Simulation summary

formula  theory  remark  result
MgSiAs2(001)/cubic CdS(100), lattice match 2  r²SCAN+rVV10  -  work of separation 2.20 J/m²; shortest distance across 2.23 Å; interface dipole -1.11 eV
In(001)/cubic GeTe(100)  r²SCAN+rVV10  this method failed a lab check: work of separation  work of separation 0.632 J/m²
I4/mmm NbGa3(112) on P63mc AlN(11-20)  r²SCAN+rVV10  this method failed a lab check: work of separation  work of separation 1.98 J/m²
I4/mcm CuAl2(101) on I-42m Cu2CdSnTe4(103)  r²SCAN+rVV10  this method failed a lab check: work of separation  work of separation 1.24 J/m²
MoSe2(0001)/KNdTe2(0001)  r²SCAN+rVV10  -  work of separation 0.300 J/m²; shortest distance across 3.28 Å; interface dipole 2.39 eV
LaYO3(100)/Xe(110), lattice match 2  r²SCAN+rVV10  -  work of separation 0.215 J/m²; shortest distance across 3.49 Å; interface dipole 0.614 eV
ZnTe(110)/CuInO2(01-12)  r²SCAN+rVV10  -  work of separation 0.859 J/m²; shortest distance across 2.04 Å; interface dipole 0.528 eV
P21/m Ir4Si5(001) on Fm-3m HoAs(100)  r²SCAN+rVV10  -  work of separation 1.61 J/m²; shortest distance across 2.34 Å; contact potential 0.83 eV
Pnma PtSi(011) on P63/mmc YCuO2(10-10)  r²SCAN+rVV10  this method failed a lab check: work of separation  work of separation 1.70 J/m²
Sn(110)/CaAg(010)  r²SCAN+rVV10  -  work of separation 1.58 J/m²; shortest distance across 2.94 Å; contact potential 1.74 eV
Ru(0001) on LiCl(001)  r²SCAN+rVV10  this method failed a lab check: a work of adhesion's change between two substrates  work of separation 0.520 J/m²; work of adhesion (at most twice the metal's surface energy) 0.517 J/m²; contact angle 147 degrees
tetragonal ZrO2(100)/InTaO4(110)  r²SCAN+rVV10  -  work of separation 3.24 J/m²; shortest distance across 1.99 Å; interface dipole -0.91 eV
ErAs(100)/SiC(110) (F-43m)  r²SCAN+rVV10  this method failed a lab check: work of separation  work of separation 1.30 J/m²
Ni3Sn4(100)/BaH2(001), lattice match 4  r²SCAN+rVV10  this method failed a lab check: work of separation  work of separation 1.63 J/m²
CaTe(100)/TlErS2(0001)  r²SCAN+rVV10  -  work of separation 0.19 J/m²; shortest distance across 3.45 Å; interface dipole 0.00 eV
Li(110)/Ti2InN(0001), lattice match 3  r²SCAN+rVV10  -  work of separation 2.11 J/m²; shortest distance across 2.77 Å; contact potential -1.63 eV
TiN(100)/HfTe3(001)  r²SCAN+rVV10  -  work of separation 1.17 J/m²; shortest distance across 2.94 Å; contact potential -2.07 eV
Ti3Al(10-10)/CrN(100)  r²SCAN+rVV10  this method failed a lab check: work of separation  work of separation 3.92 J/m²
YbPd(110)/AlF3(01-12), lattice match 2  r²SCAN+rVV10  this method failed a lab check: work of separation  work of separation 0.938 J/m²
Fe(110)/bcc W(110)  r²SCAN+rVV10  -  work of separation 5.70 J/m²; shortest distance across 2.57 Å; contact potential 0.188 eV
PdCoO2(0001)/KLaTe2(10-14)  r²SCAN+rVV10  this method failed a lab check: work of separation  work of separation 2.37 J/m²
Pbam Y4C5(110) on C2/m TaSb2(20-1)  r²SCAN+rVV10  -  work of separation 1.67 J/m²; shortest distance across 2.33 Å; contact potential -1.32 eV
Ba3As2O8(01-12)/Li2Te(110)  r²SCAN+rVV10  -  work of separation 0.707 J/m²; shortest distance across 1.82 Å; interface dipole -1.00 eV
Sn(100)/AlInN2(100) [wurtzite (11-20)]  r²SCAN+rVV10  this method failed a lab check: work of separation  work of separation 1.43 J/m²
Bi2GeTe4(0001)/WSe2(0001)  r²SCAN+rVV10  -  work of separation 0.27 J/m²; shortest distance across 3.70 Å; interface dipole 0.02 eV
AgInS2(101)/CdSiAs2(101), lattice match 2  r²SCAN+rVV10  -  work of separation 0.64 J/m²; shortest distance across 2.55 Å; interface dipole 0.91 eV
Ibam SiSe2(110) on Pnma CsPbBr3(010)  r²SCAN+rVV10  -  work of separation 0.232 J/m²; shortest distance across 3.45 Å; interface dipole -0.395 eV
Fm-3m Pt(111) on P63/mmc Tc(0001)  r²SCAN+rVV10  -  work of separation 5.70 J/m²; shortest distance across 2.70 Å; contact potential 1.09 eV
InN(11-20)/MnO2(110)  r²SCAN+rVV10  -  work of separation 1.82 J/m²; shortest distance across 2.12 Å; interface dipole -2.11 eV
Cmcm ZrSi2(010) on Fd-3m MgRh2O4(100)  r²SCAN+rVV10  this method failed a lab check: work of separation  work of separation 5.29 J/m²
Rh(111)/GaTe(20-1)  r²SCAN+rVV10  this method failed a lab check: work of separation  work of separation 1.21 J/m²
Ir(100)/Ba2SnO4(001)  r²SCAN+rVV10  this method failed a lab check: work of separation  work of separation 1.11 J/m²